{"formula": "ScIr3B", "sg": "Pm-3m", "xc": "DFT-r2SCAN", "E_form [eV atom⁻¹]": -0.7}
{"formula": "monoclinic Ag4Pd3Li2", "sg": "C2/m, no. 12", "xc": "DFT-r2SCAN", "E_form [eV atom⁻¹]": -0.2}
{"formula": "orthorhombic YRbCs2Cl6", "sg": "Pmmn, no. 59", "xc": "r2SCAN+rVV10", "E_form [eV atom⁻¹]": -2.5}
{"formula": "tetragonal CrScO4", "sg": "I41/amd, no. 141", "case": "starting from the I41/amd structure", "xc": "DFT (LDA)", "remark": "doubtful: it includes the strain energy of another functional's geometry", "E_form [eV atom⁻¹]": -2.8}
{"formula": "trigonal SnGe7Si4", "sg": "P3m1, no. 156", "xc": "DFT-r2SCAN", "E_form [eV atom⁻¹]": 0.1}
{"formula": "monoclinic TiMnPr2O6", "sg": "P21/c, no. 14", "xc": "r2SCAN+U", "E_form [eV atom⁻¹]": -3.3}
{"formula": "SnMgSeTe", "sg": "P63mc", "xc": "AM05", "remark": "doubtful: it includes the strain energy of another functional's geometry", "E_form [eV atom⁻¹]": -0.6}
{"formula": "monoclinic NiMg5", "sg": "C2/m, no. 12", "xc": "DFT-r2SCAN", "E_form [eV atom⁻¹]": 0.0}
{"formula": "tetragonal Hf2Si (dihafnium silicide)", "sg": "I4/mcm, no. 140", "xc": "RPA@r2SCAN", "E_form [eV atom⁻¹]": -0.7, "measured": "formation enthalpy = -190 kJ/mol (298 K)"}
{"formula": "tetragonal RhLaP", "sg": "I41md, no. 109", "xc": "RPA@r2SCAN", "remark": "doubtful: it includes the strain energy of another functional's geometry", "E_form [eV atom⁻¹]": -1.2}
{"formula": "trigonal RuCoMgO6", "sg": "P-31c, no. 163", "xc": "r2SCAN+U", "E_form [eV atom⁻¹]": -1.4}
{"formula": "orthorhombic AlGaTe3", "sg": "Cmc21, no. 36", "xc": "HSE06+D3(BJ)", "E_form [eV atom⁻¹]": -0.4}